r²SCAN predicts that Co₃Pt in I4/mmm, No. 139 has a volume-normalized absorption cross section of a small nanosphere in water (400–700 nm) of 12 μm²/μm³ and a volume-normalized absorption cross section of a small nanosphere in water (700–1350 nm) of 3.7 μm²/μm³.
r2SCAN+rVV10 gives K₂GeAs₂ in Ibam, No. 72 (at 300 K) a lattice heat conductivity of 1.5 W/(m·K), a monoisotopic lattice thermal conductivity of 1.5 W/(m·K), a lattice thermal conductivity κ_L for 100 nm grains of 1.2 W/(m·K), a lattice thermal diffusivity of 1.1 mm²/s, a heat capacity at constant volume (C_v) of 1.32 MJ/(m³ K) and a specific-heat-weighted anharmonic phonon linewidth in percent of frequency of 3.0.
r²SCAN gives La₂PdGa₃Ge₄ in P4̄m2, No. 115 a DOS at E_F of 0.29 per eV per atom.
r²SCAN gives CaAgF5 in P-1 an average Bader charge of Ag of 1.54 e, an average Bader charge of Ca of 1.70 e and an average Bader charge of F of -0.65 e.